We ran DFT (PBEsol) on CoPd5 (space group Cmmm) and found that its lowest optical-branch frequency at the BZ center (negative for an imaginary mode) is 128.3 1/cm. We ran DFT (PBEsol) on Fe2PtPd (space group P4/mmm) ((001) plane strained biaxially by +2.4%, remaining dimensions unchanged) and found that its lowest optical-branch frequency at the BZ center (negative for an imaginary mode) is 101.7 1/cm. When MgY3C (space group Pm-3m) is calculated with vdW-DF-cx, the lowest optical-branch frequency at the BZ center (negative for an imaginary mode) is 109.3 1/cm. When CaFeRuGe2 (space group I-4m2) is calculated with DFT (PBEsol), the lowest optical-branch frequency at the BZ center (negative for an imaginary mode) is 118.0 1/cm. We ran DFT (PBEsol) on Sr2CdSi (space group Amm2) and found that its lowest optical-branch frequency at the BZ center (negative for an imaginary mode) is 80.98 1/cm. We ran hybrid DFT (HSE06) on Pd2Tl3 (space group P-3m1) ((10-10) biaxial strain, ε = -1.6%) and found that its lowest optical-branch frequency at the BZ center (negative for an imaginary mode) is 53.88 1/cm. We ran PET-MAD-S 1.6 (machine-learned potential) on CsMgBeI5 (space group P1) and found that its lowest optical-branch frequency at the BZ center (negative for an imaginary mode) is 28.09 1/cm. When Li2CrOBr5 (space group Cm) is calculated with DFT (r2SCAN), the lowest optical-branch frequency at the BZ center (negative for an imaginary mode) is 19.44 1/cm. When WV3S8 (space group P-6m2) is calculated with rVV10, the lowest optical-branch frequency at the BZ center (negative for an imaginary mode) is 17.61 1/cm. We ran CAM-B3LYP on MgHg2S3 (space group P3m1) and found that its lowest optical-branch frequency at the BZ center (negative for an imaginary mode) is 22.54 1/cm. When CaV2O5 (space group Pmmn) is calculated with PET-OMat-S (machine-learned potential), the lowest optical-branch frequency at the BZ center (negative for an imaginary mode) is 73.92 1/cm. When PdAuIn2 (space group P4/mmm) (at 10 GPa) is calculated with hybrid DFT (HSE06), the lowest optical-branch frequency at the BZ center (negative for an imaginary mode) is 72.95 1/cm. In the lab, Bi2Se3 (R-3m) shows an electronic permittivity of 29 (in the basal plane, 298 K, free-carrier (Drude) part separated, infrared reflectance oscillator fit). We ran DFT (r2SCAN) on Bi2Se3 (bismuth selenide) (space group P21/m) and found that its lowest optical-branch frequency at the BZ center (negative for an imaginary mode) is 37.27 1/cm, its one-third of the trace of the high-frequency dielectric tensor is 12.80 and its polarization-averaged long-wavelength refractive index is 3.578. We ran MEAM (force field) on fluorite-type platinum dialuminide (space group Fm-3m) (ε = +2.4% along [111], all other strain components zero) and found that its lowest optical-branch frequency at the BZ center (negative for an imaginary mode) is 308.5 1/cm. We ran hybrid DFT (HSE06) on ordered Sc0.2Ga0.4Al0.4N (space group R3m) ((0001) biaxial strain, ε = -1%) and found that its lowest optical-branch frequency at the BZ center (negative for an imaginary mode) is 61.79 1/cm. When Ag2HgSnTe4 (space group I-42m) is calculated with DFT (PBEsol), the lowest optical-branch frequency at the BZ center (negative for an imaginary mode) is 24.18 1/cm, the directionally averaged lattice thermal conductivity κL at 300 K is 1.528 W m-1 K-1, the phonon thermal conductivity perpendicular to the c-axis at 300 K is 1.537 W m-1 K-1, the c-axis κ_lat at 300 K is 1.510 W m-1 K-1 and the average κL at 300 K (isotopically pure) is 1.532 W m-1 K-1. When AlB2-type zirconium diboride is calculated with DFT (LDA), the lowest optical-branch frequency at the BZ center (negative for an imaginary mode) is 468.4 1/cm. When SrLaAg2Ga2 (space group P-3m1) (+2.4% uniaxial strain along [11-20], other dimensions held) is calculated with hybrid DFT (HSE06) (remark: doubtful: it relaxed to a cell whose proportions differ from the given one's by over 8%), the lowest optical-branch frequency at the BZ center (negative for an imaginary mode) is 70.16 1/cm. When Al4Sb3As (space group R-3m) is calculated with DFT (PBEsol), the lowest optical-branch frequency at the BZ center (negative for an imaginary mode) is 60.59 1/cm. When ordered Sr0.5Ca0.5Pt3In2 (space group P6/mmm) is calculated with PET-MAD-S 1.6 (machine-learned potential), the lowest optical-branch frequency at the BZ center (negative for an imaginary mode) is -66.99 1/cm. When BaCu2O2 (space group I41/amd) is calculated with DFT (PBEsol), the lowest optical-branch frequency at the BZ center (negative for an imaginary mode) is 38.92 1/cm, the directionally averaged lattice thermal conductivity κL at 300 K is 2.386 W m-1 K-1, the phonon thermal conductivity perpendicular to the c-axis at 300 K is 2.572 W m-1 K-1, the c-axis κ_lat at 300 K is 2.014 W m-1 K-1 and the average κL at 300 K (isotopically pure) is 2.395 W m-1 K-1. When CaLaPTe (space group R3m) is calculated with DFT (LDA), the lowest optical-branch frequency at the BZ center (negative for an imaginary mode) is 98.94 1/cm. When Ta2CrIr (space group P4/mmm) is calculated with SevenNet-0 (machine-learned potential), the lowest optical-branch frequency at the BZ center (negative for an imaginary mode) is 44.57 1/cm. When NbRu2Al (space group Fm-3m) (+1.5% uniaxial strain along [111]) is calculated with optB88-vdW, the lowest optical-branch frequency at the BZ center (negative for an imaginary mode) is 182.0 1/cm.